At the r2SCAN+U level, MnZrSnO₆ (P4₂nm) (calculated at 300 K) shows an a-axis phonon thermal conductivity κ_ph of 15 W/(m K), a κ_L,b of 15 W/(m K) and a κ_ph ∥ c of 16 W/(m K).
According to r2SCAN+U, MgCoO₂ (P2₁/m) (calculated at 600 K) has an a-axis phonon thermal conductivity κ_ph of 6.0 W/(m K), a κ_L,b of 8.4 W/(m K) and a κ_ph ∥ c of 6.4 W/(m K).
According to r²SCAN, Mn₄P₆ON₁₂ (I4̄3m) (calculated at 300 K) has a lattice thermal conductivity of 29 W/(m K), a lattice contribution to thermal conductivity in the isotopically pure limit of 31 W/(m K), a lattice contribution to the thermal conductivity with 100 nm grains of 8.9 W/(m K), a lattice component of thermal diffusivity of 14 mm²/s, a volumetric specific heat at constant volume of 2.12 MJ/(m³ K) and a C_v-weighted anharmonic phonon linewidth as % of frequency of 0.88.
At the r²SCAN level, V₄Co₅As₅ (I4̄) (calculated at 600 K) shows an a-axis phonon thermal conductivity κ_ph of 8.4 W/(m K), a κ_L,b of 8.4 W/(m K) and a κ_ph ∥ c of 9.0 W/(m K).
At the r2SCAN+rVV10 level, KNdTe₄ (P4/nbm) (calculated at 300 K) shows an a-axis phonon thermal conductivity κ_ph of 1.7 W/(m K), a κ_L,b of 1.7 W/(m K) and a κ_ph ∥ c of 0.62 W/(m K).
According to r2SCAN+rVV10, Ga₂AlTe₃ (C2/m) (calculated at 300 K) has an a-axis phonon thermal conductivity κ_ph of 2.0 W/(m K), a κ_L,b of 10 W/(m K) and a κ_ph ∥ c of 2.5 W/(m K).
At the r2SCAN+rVV10 level, TiF₄ (C2/c) (calculated at 300 K) shows an a-axis phonon thermal conductivity κ_ph of 1.4 W/(m K), a κ_L,b of 1.1 W/(m K) and a κ_ph ∥ c of 2.5 W/(m K).
At the r²SCAN level, LaGaIrO₆ (P3̄1c) (calculated at 600 K) shows an a-axis phonon thermal conductivity κ_ph of 2.1 W/(m K), a κ_L,b of 2.1 W/(m K) and a κ_ph ∥ c of 1.8 W/(m K).
At the r²SCAN level, Ba2HfO4 (I4/mmm) (at 600 K) shows an a-axis phonon thermal conductivity κ_ph of 2.5 W/(m K), a κ_L,b of 2.5 W/(m K) and a κ_ph ∥ c of 1.9 W/(m K).
At the r2SCAN+rVV10 level, PbVO₃Cl (Pnma) (calculated at 300 K) shows an a-axis phonon thermal conductivity κ_ph of 0.75 W/(m K), a κ_L,b of 4.2 W/(m K) and a κ_ph ∥ c of 0.83 W/(m K).
At the r²SCAN level, CaPdF₄ (I4/mcm) (calculated at 600 K) shows a lattice thermal conductivity of 3.1 W/(m K), a lattice contribution to thermal conductivity in the isotopically pure limit of 3.1 W/(m K), a lattice contribution to the thermal conductivity with 100 nm grains of 2.6 W/(m K), a lattice component of thermal diffusivity of 1.0 mm²/s, a volumetric specific heat at constant volume of 2.96 MJ/(m³ K) and a C_v-weighted anharmonic phonon linewidth as % of frequency of 5.8.
According to r2SCAN+rVV10, CeSe₂S (P2₁/m) (calculated at 300 K) has an a-axis phonon thermal conductivity κ_ph of 2.7 W/(m K), a κ_L,b of 2.8 W/(m K) and a κ_ph ∥ c of 0.68 W/(m K).